Computed values

## orthorhombic Au₅La₆Zn [Immm]
r2SCAN results
DOS at the Fermi level (SOC included): 0.68 per eV per atom

## tetragonal Ba₂Ga₄PdPt₃ [P4̄m2]
r2SCAN results
DOS at the Fermi level (SOC included): 0.51 per eV per atom

## tetragonal Nb₅Sb₂V [P4̄m2]
r2SCAN results
DOS at the Fermi level (SOC included): 0.37 per eV per atom

## PaAs [Fm-3m]
r2SCAN results
DOS at the Fermi level (SOC included): 0.93 per eV per atom